Simulation summary

1. CaPdAs (space group P6_3/mmc, hexagonal): r2SCAN V_zz(Ca) -0.40 ×10²¹ V/m², quadrupole asymmetry parameter for calcium 0.00, magnitude of e²qQ/h at the Ca site 0.392 MHz, Ca NQR frequency ν_NQR (highest line) 0.084 MHz, V_zz(As) -7.07 ×10²¹ V/m², quadrupole asymmetry parameter for arsenic 0.00
2. SrAgGa (space group Pnma, orthorhombic): r2SCAN V_zz(Sr) 1.98 ×10²¹ V/m², quadrupole asymmetry parameter for strontium 0.04, magnitude of e²qQ/h at the Sr site 14.6 MHz, Sr NQR frequency ν_NQR (highest line) 2.43 MHz, V_zz(Ag) 7.40 ×10²¹ V/m², quadrupole asymmetry parameter for silver 0.19
3. C19H15ClN2O (space group P-1, triclinic): r2SCAN+rVV10 V_zz(O) 13.3 ×10²¹ V/m², quadrupole asymmetry parameter for oxygen 0.07, magnitude of e²qQ/h at the O site 8.26 MHz, O NQR frequency ν_NQR (highest line) 2.48 MHz, V_zz(Cl) 34.2 ×10²¹ V/m², quadrupole asymmetry parameter for chlorine 0.12
4. Ca2TiIr4Ge3 (space group P-4m2, tetragonal): r2SCAN V_zz(Ca) 0.51 ×10²¹ V/m², quadrupole asymmetry parameter for calcium 0.52, magnitude of e²qQ/h at the Ca site 0.500 MHz, Ca NQR frequency ν_NQR (highest line) 0.104 MHz, V_zz(Ti) -0.04 ×10²¹ V/m²
5. Fr2Ga2As2O7 (space group Imm2, orthorhombic): r2SCAN V_zz(Ga) -2.57 ×10²¹ V/m², quadrupole asymmetry parameter for gallium 0.05, magnitude of e²qQ/h at the Ga site 10.6 MHz, Ga NQR frequency ν_NQR (highest line) 5.32 MHz, V_zz(As) -24.1 ×10²¹ V/m², quadrupole asymmetry parameter for arsenic 0.04
6. MgNiTi2O6 (space group R3, rhombohedral): r2SCAN+U V_zz(Mg) 0.32 ×10²¹ V/m², quadrupole asymmetry parameter for magnesium 0.00, magnitude of e²qQ/h at the Mg site 1.54 MHz, Mg NQR frequency ν_NQR (highest line) 0.461 MHz, V_zz(Ni) 0.056 ×10²¹ V/m², quadrupole asymmetry parameter for nickel 0.00
7. CaAg2NiF6 (space group Pmmn, orthorhombic): r2SCAN+U V_zz(Ag) -4.22 ×10²¹ V/m², quadrupole asymmetry parameter for silver 0.80, V_zz(Ca) -2.25 ×10²¹ V/m², quadrupole asymmetry parameter for calcium 0.38, magnitude of e²qQ/h at the Ca site 2.22 MHz, Ca NQR frequency ν_NQR (highest line) 0.469 MHz
8. LaIr2Zn5 (space group Immm, orthorhombic): r2SCAN V_zz(La) 14.7 ×10²¹ V/m², quadrupole asymmetry parameter for lanthanum 0.49, magnitude of e²qQ/h at the La site 73.0 MHz, La NQR frequency ν_NQR (highest line) 15.3 MHz
9. Ti4C3P (space group R-3m, rhombohedral): r2SCAN V_zz(P) -3.69 ×10²¹ V/m², quadrupole asymmetry parameter for phosphorus 0.00
10. NaAgPbCl4 (space group Imma, orthorhombic): r2SCAN+rVV10 V_zz(Na) 0.32 ×10²¹ V/m², quadrupole asymmetry parameter for sodium 0.16, magnitude of e²qQ/h at the Na site 0.799 MHz, Na NQR frequency ν_NQR (highest line) 0.401 MHz, V_zz(Ag) -6.00 ×10²¹ V/m², quadrupole asymmetry parameter for silver 0.34
11. CsLi3Ca4Br12 (space group Im-3): r2SCAN+rVV10 V_zz(Cs) 0.00 ×10²¹ V/m², V_zz(Li) 0.184 ×10²¹ V/m², quadrupole asymmetry parameter for lithium 0.07, magnitude of e²qQ/h at the Li site 0.178 MHz, Li NQR frequency ν_NQR (highest line) 0.089 MHz, V_zz(Ca) 0.39 ×10²¹ V/m²
12. Pu2O2(CN2) (space group P-3m1, trigonal): r2SCAN V_zz(C) -3.93 ×10²¹ V/m², quadrupole asymmetry parameter for carbon 0.03, V_zz(O) -0.66 ×10²¹ V/m², quadrupole asymmetry parameter for oxygen 0.32, magnitude of e²qQ/h at the O site 0.406 MHz, O NQR frequency ν_NQR (highest line) 0.120 MHz
13. La3Mg3Ru2 (space group C2/m): r2SCAN V_zz(Ru) 14.3 ×10²¹ V/m², quadrupole asymmetry parameter for ruthenium 0.95, magnitude of e²qQ/h at the Ru site 159 MHz, Ru NQR frequency ν_NQR (highest line) 42.3 MHz
14. Ba(OH)2·H2O (space group Pmc21): r2SCAN+rVV10 V_zz(Ba) 10.5 ×10²¹ V/m², quadrupole asymmetry parameter for barium 0.52, magnitude of e²qQ/h at the Ba site 59.8 MHz, Ba NQR frequency ν_NQR (highest line) 31.2 MHz
15. Ga5Al (space group I4/mcm, tetragonal): r2SCAN V_zz(Al) 0.64 ×10²¹ V/m², quadrupole asymmetry parameter for aluminum 0.00, magnitude of e²qQ/h at the Al site 2.26 MHz, Al NQR frequency ν_NQR (highest line) 0.679 MHz
16. Y4Cu6MnS10 (space group P-1, triclinic): r2SCAN V_zz(Mn) -2.30 ×10²¹ V/m², quadrupole asymmetry parameter for manganese 0.24, magnitude of e²qQ/h at the Mn site 18.4 MHz, Mn NQR frequency ν_NQR (highest line) 5.45 MHz
17. Ta4Cr3Fe (space group Pmmm, orthorhombic): r2SCAN V_zz(Fe) 1.90 ×10²¹ V/m², quadrupole asymmetry parameter for iron 0.19
18. YPdGa (space group Pnma, orthorhombic): r2SCAN V_zz(Y) 1.96 ×10²¹ V/m², quadrupole asymmetry parameter for yttrium 0.63, V_zz(Ga) 7.01 ×10²¹ V/m², quadrupole asymmetry parameter for gallium 0.06, magnitude of e²qQ/h at the Ga site 29.0 MHz, Ga NQR frequency ν_NQR (highest line) 14.5 MHz
19. CoRuSi (space group Pnma): r2SCAN V_zz(Co) 1.80 ×10²¹ V/m², quadrupole asymmetry parameter for cobalt 0.38, magnitude of e²qQ/h at the Co site 18.3 MHz, Co NQR frequency ν_NQR (highest line) 3.87 MHz, V_zz(Ru) -5.59 ×10²¹ V/m², quadrupole asymmetry parameter for ruthenium 0.44
20. Ca2RhCu3 (space group R-3m): r2SCAN V_zz(Cu) -6.32 ×10²¹ V/m², quadrupole asymmetry parameter for copper 0.32, magnitude of e²qQ/h at the Cu site 33.6 MHz, Cu NQR frequency ν_NQR (highest line) 17.1 MHz
21. Rb2Cd2Te2S (space group C2/m, monoclinic): r2SCAN+rVV10 V_zz(Rb) 4.36 ×10²¹ V/m², quadrupole asymmetry parameter for rubidium 0.10, magnitude of e²qQ/h at the Rb site 14.1 MHz, Rb NQR frequency ν_NQR (highest line) 7.06 MHz, V_zz(Cd) -4.84 ×10²¹ V/m², quadrupole asymmetry parameter for cadmium 0.72
22. TlEuW2O8 (space group C2/c, monoclinic): r2SCAN V_zz(Tl) -2.30 ×10²¹ V/m², quadrupole asymmetry parameter for thallium 0.72, V_zz(W) 29.6 ×10²¹ V/m², quadrupole asymmetry parameter for tungsten 0.87
23. LiPmSe2 (space group R-3m, rhombohedral): r2SCAN V_zz(Li) 0.021 ×10²¹ V/m², quadrupole asymmetry parameter for lithium 0.00, magnitude of e²qQ/h at the Li site 0.020 MHz, Li NQR frequency ν_NQR (highest line) 0.010 MHz, V_zz(Se) -0.52 ×10²¹ V/m², quadrupole asymmetry parameter for selenium 0.00
24. Mg4RhGa (space group I4/mcm, tetragonal): r2SCAN V_zz(Mg) 2.11 ×10²¹ V/m², quadrupole asymmetry parameter for magnesium 0.73, magnitude of e²qQ/h at the Mg site 10.1 MHz, Mg NQR frequency ν_NQR (highest line) 2.80 MHz, V_zz(Rh) -1.72 ×10²¹ V/m², quadrupole asymmetry parameter for rhodium 0.00
25. Y5GeSe4 (space group I4/m): r2SCAN V_zz(Ge) 3.17 ×10²¹ V/m², quadrupole asymmetry parameter for germanium 0.00, magnitude of e²qQ/h at the Ge site 15.0 MHz, Ge NQR frequency ν_NQR (highest line) 2.51 MHz, V_zz(Se) 1.62 ×10²¹ V/m², quadrupole asymmetry parameter for selenium 0.43
26. Mg4Ir7As6 (space group Im-3m, cubic): r2SCAN V_zz(Mg) 3.25 ×10²¹ V/m², quadrupole asymmetry parameter for magnesium 0.00, magnitude of e²qQ/h at the Mg site 15.6 MHz, Mg NQR frequency ν_NQR (highest line) 4.69 MHz, V_zz(As) -1.31 ×10²¹ V/m², quadrupole asymmetry parameter for arsenic 0.00
27. Nb5VRh2 (space group P-4m2, tetragonal): r2SCAN V_zz(V) 1.32 ×10²¹ V/m², quadrupole asymmetry parameter for vanadium 0.00, magnitude of e²qQ/h at the V site 1.66 MHz, V NQR frequency ν_NQR (highest line) 0.357 MHz, V_zz(Rh) -1.24 ×10²¹ V/m², quadrupole asymmetry parameter for rhodium 0.39
28. CuScZrS4 (space group Imma, orthorhombic): r2SCAN V_zz(Cu) -0.91 ×10²¹ V/m², quadrupole asymmetry parameter for copper 0.89, magnitude of e²qQ/h at the Cu site 4.85 MHz, Cu NQR frequency ν_NQR (highest line) 2.73 MHz, V_zz(Sc) 0.88 ×10²¹ V/m², quadrupole asymmetry parameter for scandium 0.26
29. Cs2CaF4 (space group I4/mmm, tetragonal): r2SCAN V_zz(Cs) -2.41 ×10²¹ V/m², quadrupole asymmetry parameter for cesium 0.00, magnitude of e²qQ/h at the Cs site 0.200 MHz, Cs NQR frequency ν_NQR (highest line) 0.043 MHz, V_zz(Ca) -0.56 ×10²¹ V/m², quadrupole asymmetry parameter for calcium 0.00
30. NbAtCl3 (space group Immm, orthorhombic): r2SCAN+rVV10 V_zz(Nb) -3.06 ×10²¹ V/m², quadrupole asymmetry parameter for niobium 0.95, magnitude of e²qQ/h at the Nb site 23.7 MHz, Nb NQR frequency ν_NQR (highest line) 3.65 MHz, V_zz(At) -71.3 ×10²¹ V/m², quadrupole asymmetry parameter for astatine 0.30
31. RuOF2 (space group Immm, orthorhombic): r2SCAN+rVV10 V_zz(Ru) -10.9 ×10²¹ V/m², quadrupole asymmetry parameter for ruthenium 0.20, magnitude of e²qQ/h at the Ru site 122 MHz, Ru NQR frequency ν_NQR (highest line) 36.2 MHz, V_zz(O) 2.93 ×10²¹ V/m², quadrupole asymmetry parameter for oxygen 0.03
32. CaAgBi2 (space group P4/nmm, tetragonal): r2SCAN+rVV10 V_zz(Ca) 0.16 ×10²¹ V/m², quadrupole asymmetry parameter for calcium 0.00, magnitude of e²qQ/h at the Ca site 0.162 MHz, Ca NQR frequency ν_NQR (highest line) 0.035 MHz, V_zz(Ag) 0.45 ×10²¹ V/m², quadrupole asymmetry parameter for silver 0.00